| formula | space group | functional | remark | result |
|---|---|---|---|---|
| a-Si₀.₆₈Y₀.₂B₀.₁₂O₀.₅₆₆N₀.₈₄₉ | - | r2SCAN+rVV10 | a learned potential made the glass | longitudinal speed of sound 7.27 km/s; transverse speed of sound 4.11 km/s |
| tetragonal Y₂SnTe | P4/mmm | r2SCAN+rVV10 | - | plasma frequency 2.70 eV; rms Fermi velocity 5.95 ×10⁵ m/s; resistivity times mean free path 42.3 ×10⁻¹⁶ Ω m²; lowest plasma frequency 2.67 eV; highest plasma frequency 2.76 eV; resistivity times mean free path along best axis 41.0 ×10⁻¹⁶ Ω m² |
| BiAuO2 | C2/c | r2SCAN | - | volume 21.5 Å³ per atom |
| tetragonal manganese(II) hexafluoroarsenate (Mn(AsF₆)₂) | I-42d | r2SCAN+U | - | nearest neighbours (As–F) 1.69 Å; nearest neighbours (Mn–F) 2.15 Å |
| triclinic Dy₂Co(SO₄)₂(TeO₃)₂ | P-1 | r2SCAN+U and HSE06 | - | highest polar longitudinal frequency 1228 cm-1 |
| BiMnInO6 | P-31c | r2SCAN+U | - | electrons per atom (filled shells, In 5s) 0.5; band centre from the valence band top (filled shells, In 5s) -5.13 eV; electrons per atom (filled shells, In 5p) 0.7; band centre from the valence band top (filled shells, In 5p) -3.43 eV; electrons per atom (filled shells, O 2p) 4.9; band centre from the valence band top (filled shells, O 2p) -2.32 eV |
| tetragonal RbMg₄P₃ | P4/mmm | HSE06 | - | calculated band gap 1.92 eV |
| B5NAs4 | Imm2 | PBEsol | - | lowest optical phonon at the zone centre (negative if imaginary) -278.4 cm⁻¹ |
| hexagonal Ti₂RhPtGa₂ | P-6m2 | r2SCAN | - | field gradient Vzz (Ti) -2.34 ×10²¹ V/m²; field gradient's asymmetry (Ti) 0.01; quadrupole coupling size (Ti) 14.0 MHz; highest NQR line (Ti) 2.99 MHz; field gradient Vzz (Rh) 10.9 ×10²¹ V/m²; field gradient's asymmetry (Rh) 0.01 |
| tetragonal La₂RhIr₃Sn₄ | P-4m2 | r2SCAN | - | colour CIELAB (L*) 75; colour CIELAB (a*) 0.00; colour CIELAB (b*) 3; colour CIELAB (C*) 3 |
| orthorhombic ReGa₅ | Cmce | r2SCAN | - | plasma frequency 2.34 eV; rms Fermi velocity 4.17 ×10⁵ m/s; resistivity times mean free path 42.3 ×10⁻¹⁶ Ω m²; lowest plasma frequency 1.45 eV; highest plasma frequency 2.94 eV; resistivity times mean free path along best axis 30.4 ×10⁻¹⁶ Ω m² |
| monoclinic NaY(PO₄)F | C2/m | r2SCAN | - | vibrational free energy (50 K) 76 meV/atom; vibrational free energy (100 K) 74 meV/atom; vibrational free energy (200 K) 65 meV/atom; vibrational free energy (298 K) 48 meV/atom; vibrational free energy (600 K) -39 meV/atom; vibrational free energy (1000 K) -207 meV/atom |